First-principles data

* orthorhombic PdPtCuAl intermetallic [Pmmm, No. 47]: r²SCAN reflectance (450 nm) 56 %, reflectance (550 nm) 61 %, reflectance (633 nm) 61 %, reflectance (650 nm) 61 %